Calculated properties

We ran r²SCAN on monoclinic Lu₂MoO₆ (C2/c) and found that its formation energy is -3.2 eV/atom.

We ran r²SCAN on tetragonal BaZn₂GaSn (I4mm) and found that its unscreened plasma energy of free electrons is 4.59 eV, its least unscreened plasma energy over polarisations is 4.11 eV, its lowest plasmon is 11.48 eV, its sunlight absorbed by an opaque piece is 44 %, its daylight through a 10 nm film is 20 % and its width of hyperbolic range is 0.00 eV.